crystal & space group & functional & result \\
\hline
C$_{14}$H$_{26}$MnO$_{20}$S$_2$ & P$\bar{1}$, no. 2 & r2SCAN+U+rVV10 & unit cell volume (Z = 1) 579.0 Å³ \\
BiP & R3m, no. 160 & r²SCAN & unit cell volume (hexagonal axes) 156.7 Å³; number of atoms in the cell 6 \\
Be$_2$Zn$_3$S$_4$Se & I$\bar{4}$m2, no. 119 & GGA-PBEsol & unit cell volume (20 atoms) 353.5 Å³ \\
ReTc5Sn2As12 & P-42m & r2SCAN+rVV10 & unit cell volume 686.4 Å³; number of formula units Z 2 \\
Ni2In2O5 & C2/c & r2SCAN+U & unit cell volume 1247 Å³; number of formula units Z 12 \\
Cr2AlC MAX phase & P63/mmc & r²SCAN & unit cell volume (Z = 2) 90.16 Å³; volume per atom 11.27 Å³ \\
ScLa$_2$Ga$_3$ & P4/mmm, no. 123 & PET-OMat-S (machine-learned potential) & unit cell volume (6 atoms) 144.4 Å³ \\
Cu2MgGaS4 & I-42m & r²SCAN & unit cell volume 309.0 Å³; number of atoms in the cell 16; volume per atom 19.31 Å³ \\
Ca$_3$HfTiMnO$_9$ & P3m1, no. 156 & r²SCAN & unit cell volume (15 atoms) 176.0 Å³ \\
Zn6S3Te2Se & P31m & PET-OMAD-S (machine-learned potential) & unit cell volume 270.4 Å³; number of formula units Z 1 \\
NaSr$_8$Ta$_3$O$_{15}$ & P3, no. 143 & r²SCAN & unit cell volume 428.2 Å³; number of atoms in the cell 27 \\
BaSrYSbO$_6$ & I$\bar{4}$, no. 82 & HSE & unit cell volume (Z = 2) 289.5 Å³ \\
Y$_2$In$_2$SeS$_5$ & Cm, no. 8 & r2SCAN+D3(BJ) & unit cell volume 516.8 Å³; number of atoms in the cell 20 \\
TmCuSb$_2$ & P4/nmm, no. 129 & r²SCAN & unit cell volume 177.7 Å³; number of atoms in the cell 8; volume per atom 22.21 Å³ \\
Mg3BeN2O & P4/mmm & r²SCAN & unit cell volume (Z = 1) 71.53 Å³ \\
LaPtZn & P63/mmc & r²SCAN & unit cell volume (6 atoms) 134.2 Å³; volume per atom 22.37 Å³ \\
BaSrCaLaTe4 & P2/m & HSE & unit cell volume 290.0 Å³; number of atoms in the cell 8; volume per atom 36.25 Å³ \\
Sc7Mg3Zr2Si8 & P2/m & r²SCAN & unit cell volume 373.4 Å³; number of atoms in the cell 20; volume per atom 18.67 Å³ \\
Na2MgSiTe4 & #121 & HSE & unit cell volume (16 atoms) 472.6 Å³ \\
Hf$_3$S$_4$ & Pnnm, no. 58 & r²SCAN & unit cell volume (Z = 2) 263.8 Å³ \\
ScNbO4 & Pmc21 & MACE-MPA-0 (machine-learned potential) & unit cell volume 137.4 Å³; number of atoms in the cell 12 \\
In$_3$AlAs$_2$P$_2$ & Cmm2, no. 35 & PBEsol+D3(BJ) & unit cell volume 394.0 Å³; number of atoms in the cell 16; volume per atom 24.63 Å³ \\
CoNi2 & Cm & r²SCAN & unit cell volume 126.8 Å³; number of formula units Z 4 \\
ilmenite NaSbO$_3$ & R$\bar{3}$, no. 148 & RPBE & unit cell volume (hexagonal axes) 426.5 Å³; number of atoms in the cell 30 \\
MnFe$_5$Ni$_2$ & I4/mmm, no. 139 & GGA-PBEsol & unit cell volume 176.4 Å³; number of formula units Z 2 \\
HfSiC$_2$ & P6$_3$mc, no. 186 & revPBE & unit cell volume 108.1 Å³; number of formula units Z 2 \\
CaS & P63/mmc & HSE & unit cell volume 113.1 Å³; number of atoms in the cell 4 \\
Cs$_2$La$_4$IrSi$_{11}$ & P$\bar{6}$m2, no. 187 & r²SCAN & unit cell volume (Z = 2) 883.4 Å³ \\
YbZn$_{13}$ & Fm$\bar{3}$c, no. 226 & r²SCAN & unit cell volume (112 atoms) 1724 Å³ \\
Cu4In3Sn3Bi2 & Cm & r²SCAN & unit cell volume (Z = 2) 544.0 Å³; volume per atom 22.67 Å³ \\
ScAlN2 & Pmmn & AM05 & unit cell volume 78.70 Å³; number of atoms in the cell 8 \\
CuIn$_3$As$_2$S$_2$ & P$\bar{4}$m2, no. 115 & PET-MAD-S 1.6 (machine-learned potential) & unit cell volume (8 atoms) 197.2 Å³ \\